Calculated properties

formula  symmetry  case  theory  calculated band gap in the photodiode [eV]
GaAlN2  Pmc21  wavelength: 193, thickness: 2000, diameter: 80, bias: 5, gap: HSE06, bands: semilocal  HSE06, with r2SCAN's spin-orbit correction  4.37
SrGe2O5  Pbam, #55  -  HSE06, with r2SCAN's spin-orbit correction  4.17